First-principles data

* hexagonal GaCo₃ (space group P6₃/mmc): SevenNet-l3i5 (machine-learned potential) conventional cell volume 91.50 Å³, number of atoms in the cell 8
* orthorhombic Bi₂Sr₅Sb₂ (space group Cmce): r2SCAN+rVV10 conventional cell volume 1301 Å³, number of formula units Z 4
* hexagonal NiRhCo₂P₂ (space group P6̄2m): MACE-MPA-0 (machine-learned potential) conventional cell volume (Z = 3) 209.7 Å³
* Co3PtSi8 (space group Pm-3m): r²SCAN conventional cell volume 159.3 Å³, number of formula units Z 1
* monoclinic Cu₃Ni₄Co (space group P2/m): EAM (force field) conventional cell volume 90.34 Å³, number of formula units Z 1
* monoclinic CdCa₄SrTe₆ (space group C2/m): HISS+SOC conventional cell volume (24 atoms) 783.7 Å³
* orthorhombic RhGe (space group Pnma): SevenNet-l3i5 (machine-learned potential) conventional cell volume (Z = 4) 124.4 Å³
* orthorhombic Pd₂GeSi (space group Pmn2₁): PBEsol conventional cell volume (8 atoms) 121.4 Å³